Formula & Space group & Case & Functional & Calculated surface gap [eV] \\
\hline
olivine FePO$_{4}$ & - & (101) surface plane, outermost layer 2 O, subsurface O & r2SCAN+U & 1.47 \\
brookite TiO2 & Pbca & (021) surface, ending in 2 O over Ti2O & r²SCAN & 2.55 \\
AgAlTeSe & Cc, No. 9 & (010) surface plane, outermost layer AlSe, subsurface AgTe & r2SCAN+rVV10 & 1.67 \\
Ca6FeN5 & P63/mcm & (10-12) surface, ending in Ca over N, Ca, N, Ca and N & r²SCAN & 0.41 \\
PbZrO$_{3}$ & Amm2, No. 38 & (010) surface plane, outermost layer O, subsurface PbZrO & r²SCAN & 2.38 \\
Sc$_{2}$WO$_{6}$ & P4$_{2}$/mnm, No. 136 & (110) surface plane, outermost layer O, subsurface 2 O & r²SCAN & 2.91 \\
KBi$_{2}$CuS$_{4}$ & Cmc2$_{1}$, No. 36 & (130) surface plane, outermost layer Cu, subsurface K & r²SCAN & 0.88 \\
BaSi2-type SrGe$_{2}$ & - & (100) surface plane, outermost layer Sr, subsurface Ge & r²SCAN & 0.63 \\
SrFe$_{2}$OS$_{2}$ & Pmmn, No. 59 & (021) surface plane, outermost layer S, subsurface FeO, S and Fe & r²SCAN & 0.00 \\
wurtzite GaP & P6$_{3}$mc, No. 186 & (11$\bar{2}$0) surface plane, outermost layer GaP, subsurface GaP & r²SCAN & 1.54 \\
FePtSbO6 & P-31c & (10-10) surface, ending in PtO2 (out of PtSbO4) over SbO2 (out of PtSbO4) and Fe2O4 & r2SCAN+U & 0.51 \\
ZrS$_{3}$ & Cmcm, No. 63 & (170) surface plane, outermost layer S, subsurface S, Zr, S, S, S, S, Zr, S and Zr & r2SCAN+rVV10 & 1.26 \\
spinel MgRh$_{2}$O$_{4}$ & - & (110) surface plane, outermost layer half a plane of O, subsurface half a plane of Rh, half a plane of O and MgRhO$_{2}$ & r²SCAN & 0.22 \\